AlCMo2 (R3m) was studied in r2SCAN (remark: metallic, and in good metals electrons carry most of the heat), where its electronic thermal conductivity LσT at 300 K (Wiedemann–Franz) equals 45 W/mK, its Pugh's ductility index (B/G) equals 1.65, its longitudinal speed of sound equals 7.15 km/s, its shear wave velocity equals 4.14 km/s, its v_m equals 4.60 km/s, its T_Debye equals 579 K and its minimal lattice thermal conductivity (k_min) equals 1.5 W/mK.

Ir2Nb3V3 (R32) was studied in r2SCAN (remark: metallic, and in good metals electrons carry most of the heat), where its electronic thermal conductivity LσT at 300 K (Wiedemann–Franz) equals 31 W/mK, its Pugh's ductility index (B/G) equals 2.08, its longitudinal speed of sound equals 5.97 km/s, its shear wave velocity equals 3.23 km/s, its v_m equals 3.61 km/s, its T_Debye equals 432 K and its minimal lattice thermal conductivity (k_min) equals 1.1 W/mK.

D019 Al3Y (P63/mmc) was studied in r2SCAN (remark: metallic, and in good metals electrons carry most of the heat), where its electronic thermal conductivity LσT at 300 K (Wiedemann–Franz) equals 48 W/mK, its Pugh's ductility index (B/G) equals 1.66, its longitudinal speed of sound equals 6.11 km/s, its shear wave velocity equals 3.53 km/s, its v_m equals 3.92 km/s, its T_Debye equals 433 K and its minimal lattice thermal conductivity (k_min) equals 1.0 W/mK.

Within r2SCAN, W2NiRh (Pmm2) (remark: metallic, and in good metals electrons carry most of the heat) is found to have an electronic thermal conductivity LσT at 300 K (Wiedemann–Franz) of 49 W/mK, a Pugh's ductility index (B/G) of 2.39, a longitudinal speed of sound of 5.42 km/s, a shear wave velocity of 2.81 km/s, a v_m of 3.14 km/s, a T_Debye of 389 K and a minimal lattice thermal conductivity (k_min) of 1.1 W/mK.